First-principles data

LiMgNaO4 (#74) by r2SCANh -> total spin moment 0.00 μB/formula unit
scandium cobalt rhodium germanide Sc2CoRhGe2 (#11) by r²SCAN (remark: the magnetic order is undecided) -> total spin moment 0.00 μB/formula unit
intermetallic IrMn2Al3 (#123) by WC (remark: another spin order may be lower) -> total spin moment 3.45 μB/formula unit
CeN (Fm-3m) by LDA -> total spin moment 0.00 μB/formula unit